Simulation summary

| formula | symmetry | case | functional | remark | result | expt. |
|---|---|---|---|---|---|---|
| SnS(150) surface | Cmc2_1, No. 36 | terminated by S over Sn and S, from the bulk band edges | r²SCAN+rVV10 | - | VBM depth below vacuum 5.20 eV | SnS (Pnma): surface ionisation energy = 4.71 eV (single crystal, 300 K, XPS) |
| Ga4Nb2La | I4/mmm, No. 139 | - | r²SCAN | - | mean imaginary part of the interband dielectric function from 800 to 2500 nm 30 | - |
| Mg2C3 | Pnnm | (001) surface, ending in Mg2C3 over Mg2C3, from the bulk band edges | r²SCAN | - | VBM depth below vacuum 4.27 eV | - |
| In2Pt2La | I4/mmm, No. 139 | - | r²SCAN | metallic, and in good metals electrons carry most of the heat | bulk modulus divided by modulus of rigidity 6.26; longitudinal acoustic velocity 3.46 km s⁻¹; transverse speed of sound 1.26 km s⁻¹; Debye sound velocity v_D 1.43 km s⁻¹; characteristic Debye temperature Θ 150 K; minimum lattice thermal conductivity κ_min 0.42 W/(m K) | - |
| InCuAg2S4 | Fmm2, No. 42 | - | r²SCAN | - | calculated energy band gap 0.00 eV | - |
| Y4Sr2BaO9 | R3, No. 146 | - | r²SCAN | - | effective mass of electrons 0.47 m0 | - |
| Ag3V | Pm-3m, No. 221 | - | r²SCAN+rVV10 | - | net spin moment 0.94 μB per atom | - |
| MnTaZr2 | P4mm, No. 99 | - | r²SCAN | - | ε_2 at 3 eV excluding the intraband (Drude) term 20; ε_2 at 5 eV excluding the intraband (Drude) term 11 | - |
| CaRhAl11 | P-1 | neutral Al vacancy (next to 12 Al, 1 Ca and 1 Rh), 26-atom cell | r²SCAN+SOC | - | electronic density of states near the Fermi level (within about 0.4 eV) 0.353 states/eV per atom | - |
| RbLiTeO3·2H2O | P1 | - | r²SCAN | - | formation enthalpy -1.37 eV per atom | - |
| Cs2SrPu2O7 | I4/mmm | - | r²SCAN | - | net spin moment 0.00 μB per atom | - |
| Cu2SiO3 | Cmc2_1, No. 36 | - | HSE06 | - | calculated energy band gap 2.97 eV | - |